First-principles data

dolomite CaMg(CO3)2 by rev-vdW-DF2 → heat of formation -2.3 eV per atom [experimental value: formation enthalpy -2324.5 kJ/mol, or -2.4092 eV/atom (dolomite, 298 K)]
olivine MnFeSiO4 by r2SCAN+U → vibrational free energy at 50 K 75 meV atom⁻¹, vibrational free energy at 100 K 74 meV atom⁻¹, vibrational free energy at 200 K 66 meV atom⁻¹, vibrational free energy at 298 K 51 meV atom⁻¹, vibrational free energy at 600 K -30 meV atom⁻¹, vibrational free energy at 1000 K -192 meV atom⁻¹
Al2Sn2S5 [Pna21] by DFT (r2SCAN) → peak center of the strongest Raman line 56 cm^-1, percentage share of the strongest Raman line in the spectrum's area 10, Raman efficiency of the strongest peak 1700 ×10⁻⁹ per cm per sr, Raman efficiency summed over all modes 17000 ×10⁻⁹ per cm per sr, Tr(ε∞)/3 6.81
Zn3BeTe4 [P-43m], Zn antisite on the Te site (Zn_Te) by hybrid DFT (HSE06) → E(−/2−) - E_VBM 1.99 eV, E_CBM - E(−/2−) 0.79 eV
LuNiGa2 [Cmcm] by DFT (r2SCAN) → ε″ (interband, 3 eV) 13, ε″ (interband, 5 eV) 9.6
AgAs3S5 [C2/m] by DFT (r2SCAN) → 4d-projected electron count per Ag site in the occupied bands 9.8, silver 4d band centre (filled states only, valence band top at zero) -3.55 eV, 4s-projected electron count per As site in the occupied bands 1.9, arsenic 4s band centre (filled states only, valence band top at zero) -10.40 eV, 4p-projected electron count per As site in the occupied bands 2.6, 3p-projected electron count per S site in the occupied bands 4.5
CrSe2 [P-3m1], neutral Se vacancy, Se-rich by r2SCAN+rVV10 → defect formation enthalpy ΔHf 1.4 eV
chalcopyrite CdSnP2 [I-42d] by hybrid DFT (HSE06) → lowest q = 0 optical phonon frequency ν_opt (minus sign if imaginary) 62.42 cm^-1